güggenite (MgCu2O3)
functional: PET-OMat-S (machine-learned potential)
cell volume: 125.0 Å³
number of formula units Z: 2
volume per atom: 10.42 Å³

MoN [R-3m]
functional: r2SCAN meta-GGA
cell volume (hexagonal axes, 42 atoms): 421.3 Å³

Na2ZrO3 [C2/c]
functional: r2SCAN meta-GGA
cell volume (Z = 4): 357.8 Å³

In2Ga3AlP6 [Pm]
functional: GFN1-xTB (tight binding)
cell volume: 279.0 Å³
number of atoms in the cell: 12

W4S7Se [Cm]
functional: r2SCAN+D3(BJ)
cell volume: 439.1 Å³
number of formula units Z: 2

NbN [I41md]
functional: DFT (PBE)
cell volume: 87.53 Å³
number of formula units Z: 4

LiFePb2O6 [R3]
functional: r2SCAN+rVV10
cell volume (hexagonal axes): 335.7 Å³
number of atoms in the cell: 30

ScF3 [Pm-3m]
functional: vdW-DF-cx
cell volume: 65.72 Å³
number of formula units Z: 1
volume per atom: 16.43 Å³

YGaBr6 [Fm-3m]
functional: r2SCAN meta-GGA
cell volume: 1197 Å³
number of formula units Z: 4

GeTe2 [I4/mcm]
functional: DFT (PBEsol)
cell volume: 320.5 Å³
number of formula units Z: 4

Ag2CoSn [Pm]
functional: DFT (PBE)
cell volume (8 atoms): 139.1 Å³

zinc-blende GaN [F-43m]
functional: PET-MAD-S 1.6+D3(BJ) (machine-learned potential)
cell volume: 90.17 Å³
number of formula units Z: 4
volume per atom: 11.27 Å³

Y2Rh5Zn2Ga [P4/mbm]
functional: r2SCAN meta-GGA
cell volume: 324.6 Å³
number of atoms in the cell: 20

CaZn3Te4 [Amm2]
functional: DFT (PBE)
cell volume (Z = 2): 556.7 Å³

HfZrO2 [P321]
functional: r2SCAN meta-GGA
cell volume: 151.8 Å³
number of formula units Z: 3

ZrGeO4 [I41/a]
functional: HSE06 hybrid DFT
cell volume (24 atoms): 249.5 Å³

GeSiC2 [R3m]
functional: PET-OMAD-S (machine-learned potential)
cell volume (hexagonal axes): 137.9 Å³
number of atoms in the cell: 12
volume per atom: 11.49 Å³

SrCa3Mn4O12 [Pmc21]
functional: r2SCAN+U
cell volume: 419.6 Å³
number of formula units Z: 2

CaO3 [Aea2]
functional: DFT-LDA
cell volume (16 atoms): 181.1 Å³
volume per atom: 11.32 Å³

Ag3Al [P-6m2]
functional: EAM (force field)
cell volume: 68.16 Å³
number of formula units Z: 1
volume per atom: 17.04 Å³

alpha-quartz SiO2
functional: PET-OMAD-S (machine-learned potential)
cell volume: 116.0 Å³
number of atoms in the cell: 9

Ni [Im-3m]
functional: DFT-LDA
cell volume: 20.19 Å³
number of atoms in the cell: 2

Cu2FeSiS4 [I-42m]
functional: DFT (PBEsol)
remark: not the ground state
cell volume (16 atoms): 275.7 Å³
volume per atom: 17.23 Å³

CdZn3Se4 [R3m]
functional: HSE06 hybrid DFT
cell volume (hexagonal axes, 24 atoms): 589.1 Å³